Compound	Space group	Functional	Result
Hf3Ru2Pt	P4/mmm	r2SCAN	EFG V_zz (Ru) 2.58 ×10²¹ V/m²; ruthenium electric field gradient (EFG) asymmetry parameter 0.00; absolute value of the nuclear quadrupole coupling constant of ruthenium 28.7 MHz; highest NQR transition frequency for Ru 8.61 MHz
Y3RhPt2ZnSn2	Amm2	r2SCAN	EFG V_zz (Sn) -4.81 ×10²¹ V/m²; tin electric field gradient (EFG) asymmetry parameter 0.54
Ru5PdGa6	Immm	r2SCAN	EFG V_zz (Pd) 2.75 ×10²¹ V/m²; palladium electric field gradient (EFG) asymmetry parameter 0.91; absolute value of the nuclear quadrupole coupling constant of palladium 43.9 MHz; highest NQR transition frequency for Pd 11.8 MHz
MgCo6As4	P-6m2	r2SCAN	EFG V_zz (Mg) -0.25 ×10²¹ V/m²; magnesium electric field gradient (EFG) asymmetry parameter 0.56; absolute value of the nuclear quadrupole coupling constant of magnesium 1.21 MHz; highest NQR transition frequency for Mg 0.344 MHz
C16H18FNO2	C2	r²SCAN+rVV10	EFG V_zz (N) 3.13 ×10²¹ V/m²; nitrogen electric field gradient (EFG) asymmetry parameter 0.19; absolute value of the nuclear quadrupole coupling constant of nitrogen 1.55 MHz; highest NQR transition frequency for N 1.24 MHz; EFG V_zz (F) 27.1 ×10²¹ V/m²; fluorine electric field gradient (EFG) asymmetry parameter 0.15
RhVTe4	Cm	r²SCAN+rVV10	EFG V_zz (Rh) 1.96 ×10²¹ V/m²; rhodium electric field gradient (EFG) asymmetry parameter 0.16; EFG V_zz (V) 2.04 ×10²¹ V/m²; vanadium electric field gradient (EFG) asymmetry parameter 0.56; absolute value of the nuclear quadrupole coupling constant of vanadium 2.56 MHz; highest NQR transition frequency for V 0.531 MHz
C8H14CuN4O8	P21/c	r²SCAN+rVV10	EFG V_zz (Cu) -15.9 ×10²¹ V/m²; copper electric field gradient (EFG) asymmetry parameter 0.23; absolute value of the nuclear quadrupole coupling constant of copper 84.5 MHz; highest NQR transition frequency for Cu 42.6 MHz
Sr2TiO(PO4)2	Cc	r2SCAN	EFG V_zz (Ti) -9.51 ×10²¹ V/m²; titanium electric field gradient (EFG) asymmetry parameter 0.04; absolute value of the nuclear quadrupole coupling constant of titanium 56.8 MHz; highest NQR transition frequency for Ti 12.2 MHz
Pr2Hf2O5S2	I4/mmm	r2SCAN	EFG V_zz (Hf) 12.6 ×10²¹ V/m²; hafnium electric field gradient (EFG) asymmetry parameter 0.00; absolute value of the nuclear quadrupole coupling constant of hafnium 1030 MHz; highest NQR transition frequency for Hf 221 MHz
ordered Hg1.75Cd0.25H3	P-1	r2SCAN	EFG V_zz (Cd) -3.69 ×10²¹ V/m²; cadmium electric field gradient (EFG) asymmetry parameter 0.96
Rb3Y3SnS8	R-3m	r²SCAN+rVV10	EFG V_zz (Rb) -7.24 ×10²¹ V/m²; rubidium electric field gradient (EFG) asymmetry parameter 0.35; absolute value of the nuclear quadrupole coupling constant of rubidium 23.4 MHz; highest NQR transition frequency for Rb 11.9 MHz; EFG V_zz (Y) 3.67 ×10²¹ V/m²; yttrium electric field gradient (EFG) asymmetry parameter 0.03
BaCu5Al2	Immm	r2SCAN	EFG V_zz (Ba) -4.40 ×10²¹ V/m²; barium electric field gradient (EFG) asymmetry parameter 0.18; absolute value of the nuclear quadrupole coupling constant of barium 25.1 MHz; highest NQR transition frequency for Ba 12.6 MHz; EFG V_zz (Al) -2.37 ×10²¹ V/m²; aluminum electric field gradient (EFG) asymmetry parameter 0.10